Calculated properties

According to HSE06 with spin–orbit coupling, holes in HgCrO4 in Cmcm has a Seebeck coefficient at 300 K (doping 1e+18 per cm³) of 549 μV/K, a Seebeck coefficient at 300 K (doping 1e+19 per cm³) of 353 μV/K, a Seebeck coefficient at 300 K (doping 1e+20 per cm³) of 179 μV/K and a Seebeck coefficient at 300 K (doping 1e+21 per cm³) of 96 μV/K.
At the r2SCAN with spin–orbit coupling level, conduction-band electrons in B$_6$CaHfO$_{18}$Sr$_6$ in R-3, No. 148 shows a Seebeck coefficient at 300 K (doping 1e+18 per cm³) of -510 μV/K, a Seebeck coefficient at 300 K (doping 1e+19 per cm³) of -315 μV/K, a Seebeck coefficient at 300 K (doping 1e+20 per cm³) of -145 μV/K and a Seebeck coefficient at 300 K (doping 1e+21 per cm³) of -56 μV/K.
According to HSE06 with spin–orbit coupling, holes in SiAs4Te7 in P-3m1 has a Seebeck coefficient at 300 K (doping 1e+18 per cm³) of 367 μV/K, a Seebeck coefficient at 300 K (doping 1e+19 per cm³) of 357 μV/K and a Seebeck coefficient at 300 K (doping 1e+20 per cm³) of 176 μV/K.
According to HSE06 with spin–orbit coupling, holes in Ge2SeS in R3m has a Seebeck coefficient at 300 K (doping 1e+18 per cm³) of 453 μV/K, a Seebeck coefficient at 300 K (doping 1e+19 per cm³) of 258 μV/K, a Seebeck coefficient at 300 K (doping 1e+20 per cm³) of 92 μV/K and a Seebeck coefficient at 300 K (doping 1e+21 per cm³) of 19 μV/K.
At the r2SCAN with spin–orbit coupling level, electrons in Cu2MgSiTe4 in I-42m (remark: The undoped crystal's own electrons and holes change the coefficient by 10 μV/K or more up to 10¹⁸ per cm³ at 900 K, and the second set's often at heavier doping and lower temperature too. Those values hang on the gap, and on giving electrons and holes the same relaxation time. r2SCAN usually makes a gap too narrow. HSE06 gives these bands a gap of 1.37 eV) shows a Seebeck coefficient at 300 K (doping 1e+18 per cm³) of -436 μV/K, a Seebeck coefficient at 300 K (doping 1e+19 per cm³) of -244 μV/K, a Seebeck coefficient at 300 K (doping 1e+20 per cm³) of -96 μV/K and a Seebeck coefficient at 300 K (doping 1e+21 per cm³) of -51 μV/K.
According to r2SCAN with spin–orbit coupling, holes in ZrBeSi in P63/mmc (remark: The undoped crystal's own electrons and holes change the coefficient by 10 μV/K or more up to 10²¹ per cm³ at 300 K, up to 10²¹ at 600 K and up to 10²¹ at 900 K, and the second set's often at heavier doping and lower temperature too. Those values, of which some even have their sign reversed, hang on the overlap, and on giving electrons and holes the same relaxation time. HSE06 gives these bands no gap) has a Seebeck coefficient at 300 K (doping 1e+18 per cm³) of -15 μV/K, a Seebeck coefficient at 300 K (doping 1e+19 per cm³) of -15 μV/K, a Seebeck coefficient at 300 K (doping 1e+20 per cm³) of -12 μV/K and a Seebeck coefficient at 300 K (doping 1e+21 per cm³) of 31 μV/K.
At the r2SCAN with spin–orbit coupling level, conduction-band electrons in barium magnesium phosphide (Ba$_2$MgP$_2$) in Cmc2$_1$, No. 36 shows a Seebeck coefficient at 300 K (doping 1e+18 per cm³) of -416 μV/K, a Seebeck coefficient at 300 K (doping 1e+19 per cm³) of -225 μV/K, a Seebeck coefficient at 300 K (doping 1e+20 per cm³) of -76 μV/K and a Seebeck coefficient at 300 K (doping 1e+21 per cm³) of -37 μV/K.
According to HSE06 with spin–orbit coupling, conduction-band electrons in tin niobium oxide (SnNb$_2$O$_6$) in R3, No. 146 (remark: The electrons are so heavy that they may hop rather than move in bands, which the calculation assumes) has a Seebeck coefficient at 300 K (doping 1e+18 per cm³) of -746 μV/K, a Seebeck coefficient at 300 K (doping 1e+19 per cm³) of -547 μV/K, a Seebeck coefficient at 300 K (doping 1e+20 per cm³) of -348 μV/K and a Seebeck coefficient at 300 K (doping 1e+21 per cm³) of -140 μV/K.
According to HSE06 with spin–orbit coupling, valence-band holes in PScSe$_4$ in P-1, No. 2 has a Seebeck coefficient at 300 K (doping 1e+18 per cm³) of 609 μV/K, a Seebeck coefficient at 300 K (doping 1e+19 per cm³) of 411 μV/K, a Seebeck coefficient at 300 K (doping 1e+20 per cm³) of 215 μV/K and a Seebeck coefficient at 300 K (doping 1e+21 per cm³) of 53 μV/K.
At the r2SCAN with spin–orbit coupling level, electrons in Al5O6(BO3) in Cmc21 shows a Seebeck coefficient at 300 K (doping 1e+18 per cm³) of -403 μV/K, a Seebeck coefficient at 300 K (doping 1e+19 per cm³) of -212 μV/K and a Seebeck coefficient at 300 K (doping 1e+20 per cm³) of -68 μV/K.
At the HSE06 with spin–orbit coupling level, holes in BaSc2(SeO3)4 in P-1 shows a Seebeck coefficient at 300 K (doping 1e+18 per cm³) of 603 μV/K, a Seebeck coefficient at 300 K (doping 1e+19 per cm³) of 406 μV/K, a Seebeck coefficient at 300 K (doping 1e+20 per cm³) of 220 μV/K and a Seebeck coefficient at 300 K (doping 1e+21 per cm³) of 88 μV/K.
At the HSE06 with spin–orbit coupling level, valence-band holes in C$_{14}$H$_{16}$N$_2$O$_8$Zn in P-1, No. 2 shows a Seebeck coefficient at 300 K (doping 1e+18 per cm³) of 661 μV/K, a Seebeck coefficient at 300 K (doping 1e+19 per cm³) of 463 μV/K, a Seebeck coefficient at 300 K (doping 1e+20 per cm³) of 270 μV/K and a Seebeck coefficient at 300 K (doping 1e+21 per cm³) of 103 μV/K.
At the hybrid DFT (HSE06) level, conduction-band electrons in potassium praseodymium palladium oxide (KPrPdO$_3$) in C2/m, No. 12 shows a Seebeck coefficient at 300 K (doping 1e+18 per cm³) of -613 μV/K, a Seebeck coefficient at 300 K (doping 1e+19 per cm³) of -415 μV/K, a Seebeck coefficient at 300 K (doping 1e+20 per cm³) of -221 μV/K and a Seebeck coefficient at 300 K (doping 1e+21 per cm³) of -45 μV/K.
According to r2SCAN with spin–orbit coupling, electrons in ZnTa2O6 in C2/m has a Seebeck coefficient at 300 K (doping 1e+18 per cm³) of -744 μV/K, a Seebeck coefficient at 300 K (doping 1e+19 per cm³) of -546 μV/K, a Seebeck coefficient at 300 K (doping 1e+20 per cm³) of -350 μV/K and a Seebeck coefficient at 300 K (doping 1e+21 per cm³) of -169 μV/K.
According to HSE06 with spin–orbit coupling, conduction-band electrons in potassium copper thorium sulfide (KCuThS$_3$) in Cmcm, No. 63 has a Seebeck coefficient at 300 K (doping 1e+18 per cm³) of -488 μV/K, a Seebeck coefficient at 300 K (doping 1e+19 per cm³) of -292 μV/K, a Seebeck coefficient at 300 K (doping 1e+20 per cm³) of -123 μV/K and a Seebeck coefficient at 300 K (doping 1e+21 per cm³) of -30 μV/K.
At the HSE06 with spin–orbit coupling level, electrons in HgCd2O3 in Imm2 shows a Seebeck coefficient at 300 K (doping 1e+19 per cm³) of -56 μV/K and a Seebeck coefficient at 300 K (doping 1e+20 per cm³) of -24 μV/K.
According to HSE06 with spin–orbit coupling, valence-band holes in beta-INZr has a Seebeck coefficient at 300 K (doping 1e+18 per cm³) of 432 μV/K, a Seebeck coefficient at 300 K (doping 1e+19 per cm³) of 240 μV/K, a Seebeck coefficient at 300 K (doping 1e+20 per cm³) of 84 μV/K and a Seebeck coefficient at 300 K (doping 1e+21 per cm³) of 20 μV/K.
At the r2SCAN with spin–orbit coupling level, conduction-band electrons in K$_4$N$_6$O$_{12}$Ru in R-3, No. 148 (remark: The electrons are so heavy that they may hop rather than move in bands, which the calculation assumes) shows a Seebeck coefficient at 300 K (doping 1e+18 per cm³) of -763 μV/K, a Seebeck coefficient at 300 K (doping 1e+19 per cm³) of -564 μV/K, a Seebeck coefficient at 300 K (doping 1e+20 per cm³) of -366 μV/K and a Seebeck coefficient at 300 K (doping 1e+21 per cm³) of -174 μV/K.
At the r2SCAN with spin–orbit coupling level, valence-band holes in post-perovskite GeMgO$_3$ shows a Seebeck coefficient at 300 K (doping 1e+18 per cm³) of 689 μV/K, a Seebeck coefficient at 300 K (doping 1e+19 per cm³) of 492 μV/K, a Seebeck coefficient at 300 K (doping 1e+20 per cm³) of 303 μV/K and a Seebeck coefficient at 300 K (doping 1e+21 per cm³) of 167 μV/K.
According to HSE06 with spin–orbit coupling, holes in MgGa2SnN4 in I-42m has a Seebeck coefficient at 300 K (doping 1e+18 per cm³) of 634 μV/K, a Seebeck coefficient at 300 K (doping 1e+19 per cm³) of 436 μV/K, a Seebeck coefficient at 300 K (doping 1e+20 per cm³) of 248 μV/K and a Seebeck coefficient at 300 K (doping 1e+21 per cm³) of 95 μV/K.
According to r2SCAN with spin–orbit coupling, valence-band holes in strontium calcium aluminum arsenide (Sr$_2$CaAl$_2$As$_4$) in C2/m, No. 12 (remark: The undoped crystal's own electrons and holes change the coefficient by 10 μV/K or more up to 10¹⁸ per cm³ at 600 K and up to 10¹⁹ at 900 K, and the second set's often at heavier doping and lower temperature too. Those values, of which some even have their sign reversed, hang on the gap, and on giving electrons and holes the same relaxation time. r2SCAN usually makes a gap too narrow. HSE06 gives these bands a gap of 0.78 eV) has a Seebeck coefficient at 300 K (doping 1e+18 per cm³) of 508 μV/K, a Seebeck coefficient at 300 K (doping 1e+19 per cm³) of 313 μV/K, a Seebeck coefficient at 300 K (doping 1e+20 per cm³) of 141 μV/K and a Seebeck coefficient at 300 K (doping 1e+21 per cm³) of 37 μV/K.
At the r2SCAN with spin–orbit coupling level, valence-band holes in O$_3$PbSe in P2$_1$/m, No. 11 shows a Seebeck coefficient at 300 K (doping 1e+18 per cm³) of 607 μV/K, a Seebeck coefficient at 300 K (doping 1e+19 per cm³) of 409 μV/K, a Seebeck coefficient at 300 K (doping 1e+20 per cm³) of 215 μV/K and a Seebeck coefficient at 300 K (doping 1e+21 per cm³) of 62 μV/K.
According to r2SCAN with spin–orbit coupling, conduction-band electrons in O$_2$Si in P6$_3$22, No. 182 has a Seebeck coefficient at 300 K (doping 1e+18 per cm³) of -421 μV/K, a Seebeck coefficient at 300 K (doping 1e+19 per cm³) of -229 μV/K and a Seebeck coefficient at 300 K (doping 1e+20 per cm³) of -77 μV/K.
According to r2SCAN with spin–orbit coupling, valence-band holes in lithium lanthanum vanadium oxide (LiLa$_2$VO$_6$) in P-1, No. 2 has a Seebeck coefficient at 300 K (doping 1e+18 per cm³) of 725 μV/K, a Seebeck coefficient at 300 K (doping 1e+19 per cm³) of 527 μV/K, a Seebeck coefficient at 300 K (doping 1e+20 per cm³) of 331 μV/K and a Seebeck coefficient at 300 K (doping 1e+21 per cm³) of 149 μV/K.